Simulation summary

r2SCAN+D3(BJ) predicts that rhombohedral NbCsO3 [R3m, No. 160] has a cell volume (hexagonal axes, Z = 3) of 226.7 Å³ and a volume per atom of 15.11 Å³.

vdW-DF3-opt2 gives monoclinic K2Te5 [C2/m, No. 12] a cell volume (Z = 2) of 506.3 Å³.